Computed values

CaV2O6 [C2/m] by r2SCANh => unit cell volume (Z = 2) 254.2 Å³, volume per atom 14.12 Å³